r2SCAN+rVV10 run on Bi4 Te1 in Cm, monoclinic, nonmagnetic calculation finished: crystallographic density D_x = 9.13 g cm⁻³, cohesive energy = 2.58 eV per atom, DOS(E_F) = 0.072 per eV per atom
r2SCAN+rVV10 run on Ag5 O4 P1 in I4̄2m, tetragonal finished: crystallographic density D_x = 7.53 g cm⁻³, energy above the lowest-energy combination of other phases = 125 meV per atom, cohesive energy = 3.96 eV per atom, DOS(E_F) = 0.10 per eV per atom
r2SCAN run on Cd11In in I41/amd finished: crystallographic density D_x = 8.04 g cm⁻³, energy above the lowest-energy combination of other phases = 38 meV per atom, cohesive energy = 1.14 eV per atom, DOS(E_F) = 0.28 per eV per atom
r2SCAN+rVV10 run on O1 S1 Sn1 in P2/m, monoclinic finished: crystallographic density D_x = 5.31 g cm⁻³, energy above the lowest-energy combination of other phases = 72 meV per atom, cohesive energy = 4.30 eV per atom; vs experiment: O1 S1 Sn1 (phase not stated): density 5.31 g/cm³ (experimental, not X-ray)
PBEsol run on Fe1 In1 Pt6 in P4/mmm, tetragonal finished: crystallographic density D_x = 18.39 g cm⁻³, average nearest-neighbor distance = 2.724 angstrom, cell parameter a = 3.924 angstrom, c lattice constant = 7.866 angstrom, mean distance between the iron site and the 12 closest atoms = 2.730 angstrom
r2SCAN+rVV10 run on Se5 Zr3 in C2/m, monoclinic finished: crystallographic density D_x = 5.80 g cm⁻³, energy above the lowest-energy combination of other phases = 4 meV per atom, cohesive energy = 5.52 eV per atom, DOS(E_F) = 0.37 per eV per atom
r2SCAN+rVV10 run on a-Se₀.₅Te₀.₄₅Sb₀.₀₅ (remark: a learned potential made the glass) finished: dens. = 5.202 g cm⁻³, E = 17.1 GPa, mean coordination number ⟨r⟩ = 2.25, mean bond length = 2.631 angstrom, energy of formation = 0.0753 eV per atom
r2SCAN+rVV10 run on a-Zn₀.₅₂Ga₀.₄₈Ox (remark: a learned potential made the glass) finished: dens. = 5.257 g cm⁻³, E = 92.807 GPa, cation coordination number (mean) = 4.280, mean bond length = 1.928 angstrom, energy of formation = -1.786 eV per atom
r2SCAN run on Au1 La8 Pd5 in I4̄, tetragonal finished: crystallographic density D_x = 7.78 g cm⁻³
r2SCAN run on Ag16 Al7 B8 Fe1 O32 in I4̄, tetragonal finished: crystallographic density D_x = 6.10 g cm⁻³, energy above the lowest-energy combination of other phases = 71 meV per atom, cohesive energy = 5.17 eV per atom
r2SCAN run on Mg1 Te2 Zn1 in P4̄m2, tetragonal finished: crystallographic density D_x = 4.604 g cm⁻³, average nearest-neighbor distance = 2.698 angstrom, mean Zn–neighbor distance (4 nearest neighbors) = 2.671 angstrom, mean Mg–neighbor distance (4 nearest neighbors) = 2.778 angstrom
a learned potential run on amorphous aluminum silicon oxynitride (Al₀.₅₂Si₀.₄₈O₁.₄₂₁N₀.₂₁₂) finished: dens. = 2.657 g cm⁻³, atomic density (N) = 79.177 atoms/nm³, mean coordination number (CN) of cations = 4.164
PBEsol run on MoWPt4Co2 in C2/m, 2 + 2 superlattice finished: crystallographic density D_x = 17.70 g cm⁻³, average nearest-neighbor distance = 2.628 angstrom, cell parameter a = 9.457 angstrom, length of lattice vector b = 5.337 angstrom, c lattice constant = 8.760 angstrom, conventional unit cell angle β = 90.01 °
r2SCAN+rVV10 run on a-Sn₀.₃₆Zr₀.₂₆Mg₀.₂Ga₀.₁₈Ox (remark: a learned potential made the glass) finished: dens. = 5.444 g cm⁻³, E = 121.921 GPa, cation coordination number (mean) = 5.555, mean bond length = 2.051 angstrom, energy of formation = -2.500 eV per atom
r2SCAN+U run on double perovskite Ca₂MnReO₆ finished: crystallographic density D_x = 5.83 g cm⁻³, energy above the lowest-energy combination of other phases = -22 meV per atom, DOS(E_F) = 0.06 per eV per atom
r2SCAN+U run on Ni2CoMoO6 in Pc finished: crystallographic density D_x = 5.45 g cm⁻³, energy above the lowest-energy combination of other phases = 66 meV per atom